Ti2MoRh (space group Fm-3m); r²SCAN; unit cell volume (16 atoms): 240.0 Å³
Hf2OsPdP2 (space group P-4m2); LDA; unit cell volume (Z = 1): 103.2 Å³
LaLuNb2O8 (space group Cm); r²SCAN; unit cell volume (Z = 2): 320.6 Å³; volume per atom: 13.36 Å³
BaSrMgMoO6 (space group F-43m); AM05; unit cell volume: 508.2 Å³; number of formula units Z: 4
BaI2 (space group I4/mmm); rVV10; unit cell volume (Z = 2): 283.8 Å³
La2SiO4Se (space group Pbcm); r2SCAN+rVV10; unit cell volume (Z = 4): 513.3 Å³; volume per atom: 16.04 Å³
Ba3Ni3ReO12 (space group Cm); r2SCAN+U; unit cell volume: 502.0 Å³; number of atoms in the cell: 38
Li2MgZnN2 (space group R3m); PET-OMat-S (machine-learned potential); unit cell volume (hexagonal axes): 183.6 Å³; number of atoms in the cell: 18